r2SCAN+rVV10 predicts that Ga2ZrF6 in P-3m1, no. 164 has a volume of the unit cell of 164.7 Å³ and a number of formula units Z of 1.
r2SCAN predicts that MnFe in Cmmm, no. 65 has a volume of the unit cell (Z = 2) of 50.32 Å³.
r2SCAN+U predicts that quadruple perovskite DyCu3Mn4O12 has a volume of the unit cell of 381.6 Å³ and a number of atoms in the cell of 40.
r2SCAN+rVV10 gives Rb2AgVSe4 in Fddd, no. 70 a unit cell volume (Z = 8) of 1937 Å³.
HSE06 predicts that Mn2SiO6 in P4_2/mnm, no. 136 has a unit-cell volume of 155.3 Å³ and a number of formula units Z of 2.
r2SCAN predicts that WRuN in P4/nmm, no. 129 has a volume of the conventional unit cell of 69.00 Å³, a number of atoms in the cell of 6 and a volume per atom of 11.50 Å³.
SevenNet-0 (machine-learned potential) predicts that L21 Co2FeAl has a unit-cell volume (Z = 4) of 185.6 Å³.
r2SCAN predicts that RbAlTe2 in I4/mcm has a volume of the unit cell (Z = 4) of 558.1 Å³.
PBEsol gives Nd2MnReGe2 in P-4m2, no. 115 a volume of the unit cell of 119.0 Å³, a number of atoms in the cell of 6 and a volume per atom of 19.83 Å³.
r2SCAN gives Be2PtS3 in P4_2/mmc, no. 131 a unit cell volume (12 atoms) of 190.2 Å³.
PBEsol predicts that PdAg2Cu3Sn6 in P3m1, no. 156 has a conventional cell volume of 238.5 Å³ and a number of atoms in the cell of 12.
r2SCAN gives BaSr3In4 in P4/mmm, no. 123 a unit cell volume of 278.3 Å³ and a number of atoms in the cell of 8.